Computed values

With r2SCAN+rVV10, we obtain for SrPb2Bi [Cmcm, no. 63] a mass density of 8.99 g cm⁻³, an energy relative to competing phases of 75 meV per atom, a cohesive energy E_c of 3.09 eV/atom and a N(E_F) of 0.42 per eV per atom. With HSE06 + SOC, we obtain for RuMo2Se4 [P-1, no. 2] a relaxation-time-normalized electrical conductivity of the undoped crystal at 600 K of 0.0011 ×10¹⁸ per Ω m s and a relaxation-time-normalized electrical conductivity of the undoped crystal at 900 K of 0.033 ×10¹⁸ per Ω m s. Calculations on C18H6Ag2N14 [P21/c] with r2SCAN+rVV10 yield a H 1s orbital occupancy per atom of 0.6 and a H 1s-band center vs. VBM (occupied states) of -6.45 eV. With r2SCAN+U+rVV10, we obtain for Cr(NH3)4ICl2 [C2/m, no. 12] a magnetization M of 0.00 Bohr magnetons per atom. Calculations on CaIrAl [Pbcm, no. 57] with r²SCAN yield a DOS(E_F) of 0.38 per eV per atom. Calculations on Co3CuAl2 [P4mm, no. 99] (+1.5% biaxial strain in the (001) plane) with HSE yield a DOS near E_F (about ±0.2 eV) of 0.283 states/eV per atom, a spin polarization ratio near the Fermi energy of -21.57 %, a maximum local spin moment of 1.867 Bohr magnetons, a strain energy of 0.330 meV per atom and a mean in-plane normal stress in the tension-positive convention of 0.978 GPa. Calculations on La3PSe2 [C2/m, no. 12] with r²SCAN yield an a of 7.444 Å, a cell length b of 12.99 Å, a lattice constant c of 4.292 Å, a mass density of 5.930 g cm⁻³, an avg. NN distance r_NN of 3.001 Å and an average distance between Se and its 6 nearest neighbours of 3.079 Å. With r²SCAN, we obtain for MnFe2AuN [P4/mmm, no. 123] an unscreened intraband plasma energy of 3.15 eV, a minimum unscreened plasma energy over polarizations of 3.09 eV, a lowest bulk plasmon energy of 21.20 eV, a solar absorptance at zero transmittance of 49 %, a daylight transmission at 10 nm thickness of 27 % and a hyperbolic spectral bandwidth Δ(ħω) of 0.00 eV. With r²SCAN, we obtain for CePdGa5 [P4/mmm, no. 123] a Ga 4s orbital occupancy per atom of 1.1, a DOS-weighted average of E − E_F over occupied Ga 4s states of -6.19 eV, a Ga 4p orbital occupancy per atom of 1.8 and a DOS-weighted average of E − E_F over occupied Ga 4p states of -3.26 eV. With r2SCAN+rVV10, we obtain for NaBaIF2 [P4mm, no. 99] a shortest Na–F distance of 2.32 Å, a shortest Ba–F distance of 2.56 Å and a shortest Na–I distance of 3.09 Å. With r2SCAN with HSE06 band edges, we obtain for CuS2 on 4H-SiC(0001) (remark: this method failed its lab check) a Schottky barrier to the conduction band of 0.70 eV and a Schottky barrier to the valence band of 2.44 eV. Calculations on electrons in BaZnOS [Cmcm] with r2SCAN + SOC yield a thermopower at 900 K for a doping level of 1e+18 cm⁻³ of -561 μV/K, a thermopower at 900 K for a doping level of 1e+19 cm⁻³ of -364 μV/K and a thermopower at 900 K for a doping level of 1e+20 cm⁻³ of -183 μV/K. Calculations on amorphous Hf56Zr20La19Y5 oxide with r2SCAN+rVV10 (remark: a learned potential made the glass; this method failed its lab check; its conductivities tend to be low) yield a κ_AF(100 K) of 0.427 W m-1 K-1, a κ_AF(150 K) of 0.586 W m-1 K-1, a κ_AF(200 K) of 0.702 W m-1 K-1, a κ_AF(250 K) of 0.784 W m-1 K-1, a κ_AF(400 K) of 0.911 W m-1 K-1 and a κ_AF(500 K) of 0.949 W m-1 K-1. Calculations on conduction electrons in Bi2(SO4)(TeO3)2 [C2/c, no. 15] with HSE06 + SOC yield a thermopower at 600 K for a doping level of 1e+18 cm⁻³ of -736 μV/K, a thermopower at 600 K for a doping level of 1e+19 cm⁻³ of -538 μV/K, a thermopower at 600 K for a doping level of 1e+20 cm⁻³ of -340 μV/K and a thermopower at 600 K for a doping level of 1e+21 cm⁻³ of -146 μV/K. Calculations on BaSi6N8 [Imm2, no. 44] with r²SCAN yield a u_rms(N) along a at 298 K of 0.066 Å, a √⟨u_b²⟩ of N at 298 K of 0.070 Å and an rms thermal displacement of N atoms parallel to c at 298 K of 0.064 Å. Calculations on Cs2PuBr6 [Fm-3m, no. 225] with r2SCAN+rVV10 yield an enthalpy of formation of -1.89 eV/atom. Measurements on it find a formation enthalpy of -1697.4 kJ/mol (single crystal, 298.15 K). With EAM (force field), we obtain for Pt3CuAl3 [R3m, no. 160] (remark: doubtful: it relaxed to a cell whose proportions differ from the given one's by over 8%) a C44 of 40.82 GPa, a Poisson's ratio (Hill) of 0.355, a longitudinal sound speed in the polycrystalline material of 4.253 km/s, a S-wave velocity of the polycrystalline material of 2.014 km/s and a Debye temperature from elastic wave velocities of 273.0 K. Calculations on FeNi2Ir [P4/mmm, no. 123] with r²SCAN yield a B_0 of 234 GPa. With r²SCAN, we obtain for Zr3RhIr2 [Immm] an elastic constant C44 of 92.0 GPa, an elastic constant C55 of 54.5 GPa and an elastic constant C66 of 92.4 GPa. With mBEEF, we obtain for Pr2Hf2O5S2 [I4/mmm] a magnetization M of 0.36 Bohr magnetons per atom. Calculations on BaAgCrSe3 [P2_1/m, no. 11] with r²SCAN yield a band gap pressure coefficient of 23.4 meV/GPa, a theoretical band gap volume deformation potential of -1.18 eV, a theoretical volume deformation potential of the minimum direct band gap of -1.18 eV, a d ln μ/d ln V of the magnetic moment μ of 0.37 and an inverse volume compressibility of 50.5 GPa. With r2SCAN+rVV10, we obtain for amorphous Pb9.8O62.9Bi2.8Si24.5 (remark: a learned potential made the glass; this method failed its lab check; its conductivities tend to be low) an Allen–Feldman thermal conductivity κ_AF at 300 K of 0.520 W m-1 K-1 and a 300 K thermal diffusivity of 0.295 mm²/s. Calculations on Eu3YV4O16 [C222, no. 21] with r²SCAN yield an effective electron mass in the a direction of 19 mₑ. With r2SCAN+rVV10, we obtain for C8H16CuF6N4O4V [P2/c] (remark: has imaginary modes; without LO-TO splitting) a highest optical phonon frequency at Γ of 3727 cm-1. Calculations on MnFeSe2 [P-4m2, no. 115] with rev-vdW-DF2 yield a mass density of 6.163 g cm⁻³, an avg. NN distance r_NN of 2.373 Å, an a of 3.543 Å, a lattice constant c of 5.767 Å and an average Fe-site bond length (8 nearest neighbors) of 2.439 Å. With r²SCAN, we obtain for V2FePt2 [C2/m, no. 12] a mean Bader atomic volume of vanadium of 9.9 Å3, a mean Bader atomic volume of iron of 11.9 Å3 and a mean Bader atomic volume of platinum of 19.3 Å3. With GGA-PBEsol, we obtain for GaAl2B2As5 [R3m, no. 160] a lowest optical-branch frequency at the BZ center (negative for an imaginary mode) of 48.00 cm-1. With r²SCAN, we obtain for Cs3MgH5 [I4/mcm, no. 140] a Fröhlich α for holes of 3.4 and an electron polaron coupling constant α of 3.7. Calculations on NbIr3 on 3C-SiC(001) with r²SCAN yield an interface energy per unit area of 1.83 J/m2. With r²SCAN, we obtain for GdMo2Al4 [I4/mmm, no. 139] an average imaginary part of the interband relative permittivity (800–2500 nm) of 35. With r²SCAN, we obtain for MAX-phase Mo2GaC a DOS near E_F (about ±0.4 eV) of 0.555 states/eV per atom. With HSE, we obtain for Rb2AgAsSe4 [Fddd, no. 70] a theoretical energy band gap of 1.68 eV.